Simulation summary

Ca2LaAg4 (Immm) by DFT (r2SCAN) → resistivity times mean free path along worst axis 23.3 ×10⁻¹⁶ Ω m²
amorphous Hf52Al24Zr24 oxide by r2SCAN+rVV10 (remark: a learned potential made the glass) → density 7.250 g/cm³, Young's modulus 152.301 GPa, mean coordination of the cations 6.024, mean bond length 2.060 Å, formation energy -3.584 eV/atom
Cs2CAs2 (C2/m) by r2SCAN+D3(BJ) → volume 39 Å³ per atom
Sr2Ni4ZnAs3 (P-4m2) by DFT (r2SCAN) → interband ε2 (0.5 eV) 39, interband ε2 (0.75 eV) 26, interband ε2 (1 eV) 23, interband ε2 (1.25 eV) 20, interband ε2 (1.5 eV) 16, interband ε2 (2 eV) 12
In7GaP7Sb (Cm), neutral gallium-on-indium antisite defect (site 4 of 7), 32-atom cell, from the pure elements by SG4 (remark: doubtful: it includes the strain energy of another functional's geometry) → formation energy -0.4 eV
ordered Zr0.5Ti0.5Zn2 (F-43m), +2.25% biaxial strain in the (001) plane, other dimensions held by DFT-PBEsol → lowest optical phonon at the zone centre (negative if imaginary) 93.59 cm⁻¹
TiTa5Ir2 (P-4m2) by DFT (r2SCAN) → colour CIELAB (L*) 84, colour CIELAB (a*) 0.00, colour CIELAB (b*) -2, colour CIELAB (C*) 2
CaIn2SiGe (C2/m) by hybrid DFT (HSE06) → formation energy -0.2 eV per atom
PtSi (I4/mmm) by DFT (r2SCAN) → magnetic moment 0.0 μB per atom
Ti4CrAl3 (P4/mmm) by DFT (r2SCAN) → elastic constant (C11) 191 GPa, elastic constant (C12) 88.1 GPa, elastic constant (C13) 109 GPa, elastic constant (C33) 134 GPa, elastic constant (C44) 94.9 GPa, elastic constant (C66) 79.7 GPa
double perovskite Bi2FeCrO6 by r2SCAN+U → rms displacement at 298 K (Bi, c) 0.075 Å, rms displacement at 298 K (Bi, perpendicular to c) 0.083 Å, rms displacement at 298 K (Fe, c) 0.073 Å, rms displacement at 298 K (Fe, perpendicular to c) 0.072 Å, rms displacement at 298 K (Cr, c) 0.066 Å, rms displacement at 298 K (Cr, perpendicular to c) 0.062 Å
HfMoSn (I4mm) by DFT (r2SCAN) → formation energy -0.2 eV per atom
SrBiCuSe3 (P2_1/m), conduction-band electrons by r2SCAN+SOC (remark: The undoped crystal's own electrons and holes change the coefficient by 10 μV/K or more up to 10¹⁹ per cm³ at 600 K and up to 10²⁰ at 900 K, and the second set's often at heavier doping and lower temperature too. Those values hang on the gap, and on giving electrons and holes the same relaxation time. r2SCAN usually makes a gap too narrow. HSE06 gives these bands a gap of 0.93 eV) → Seebeck coefficient at 600 K (doping 1e+18 per cm³) -170 μV/K, Seebeck coefficient at 600 K (doping 1e+19 per cm³) -262 μV/K, Seebeck coefficient at 600 K (doping 1e+20 per cm³) -152 μV/K, Seebeck coefficient at 600 K (doping 1e+21 per cm³) -33 μV/K
Rb2CmF6 (P-62m) by r2SCAN shifted to the HSE06 gap → calculated onset above band gap 0.05 eV, onset of direct absorption at 10 per μm 1.99 eV, direct absorption at 589 nm 18 per μm, efficiency of an ideal solar cell 0.5 μm thick by direct absorption 22.3 %
Li3TaO4 (Pmn21) by DFT (r2SCAN) → elastic constant (C11) 123 GPa, elastic constant (C12) 49.7 GPa, elastic constant (C13) 51.5 GPa, elastic constant (C22) 116 GPa, elastic constant (C23) 50.1 GPa, elastic constant (C33) 63.8 GPa
Zr3Cu2Zn (Cmmm) by DFT (r2SCAN) → states at the Fermi level per eV per atom of its element (Zr 4d) 0.92, states at the Fermi level per eV per atom of its element (Cu 3d) 0.13, states at the Fermi level per eV per atom of its element (Zn 3d) 0.014